Calculated properties

We ran r2SCAN meta-GGA on Sr4Ni4Sb3AsN2 (P1) and found that its mean Sb–neighbor distance (3 nearest neighbors) is 2.544 Å.
We ran r2SCAN meta-GGA on In$_{4}$Bi$_{3}$SbS$_{12}$ (Pm, #6) and found that its mean Sb–neighbor distance (3 nearest neighbors) is 2.565 Å and its mean Bi–neighbor distance (3 nearest neighbors) is 2.655 Å.